Computed values

Formula & Space group & Method & Remark & Result \\
\hline
Cr$_{2}$Pd$_{3}$Pt$_{5}$ & No. 6 & r2SCAN meta-GGA & not the ground state & net magnetic moment per f.u. 6.17 Bohr magnetons \\
TiZrN$_{2}$ & No. 187 & DFT (PBE) & another spin order may be lower & net magnetic moment 0.5 μB per formula unit \\